Simulation summary

| Formula | Symmetry | Theory | Result |
|---|---|---|---|
| tetragonal GaHg₂AgSe₄ | I4̄2m | HSE06 | volume of the unit cell (Z = 2) 436.5 Å³; volume per atom 27.28 Å³ |
| orthorhombic InEuNa₂Sb₂ | Pmc2₁ | r2SCAN+rVV10 | volume of the unit cell (Z = 2) 356.5 Å³ |
| monoclinic SnSbSe₂ | P2₁/m | r2SCAN+rVV10 | volume of the unit cell (Z = 2) 224.9 Å³ |
| monoclinic AsSe₂ | P2₁ | r2SCAN+rVV10 | volume of the unit cell (24 atoms) 624.0 Å³; volume per atom 26.00 Å³ |
| Cs2Pb2IBr5 | Cm | PBEsol | volume of the unit cell 771.9 Å³; number of formula units Z 2; volume per atom 38.59 Å³ |
| trigonal In₂CF₂ | P3̄m1 | LDA | volume of the unit cell (Z = 1) 62.83 Å³; volume per atom 12.57 Å³ |
| tetragonal Ca₃Ba₃Na | I4mm | r2SCAN | volume of the unit cell 737.2 Å³; number of atoms in the cell 14 |
| L12 Co₃Ti | - | EAM (force field) | volume of the unit cell 50.50 Å³; number of formula units Z 1; volume per atom 12.62 Å³ |
| W3C | R-3c | r2SCAN | volume of the unit cell (hexagonal axes) 321.6 Å³; number of formula units Z 6 |
| orthorhombic IrTm₃ | Pnma | r2SCAN | volume of the unit cell (Z = 4) 402.7 Å³ |
| B3 AlAs | - | LDA | volume of the unit cell 181.1 Å³; number of formula units Z 4; volume per atom 22.63 Å³ |
| ferroelectric NaNO₂ | - | PBEsol | volume of the unit cell (8 atoms) 106.1 Å³ |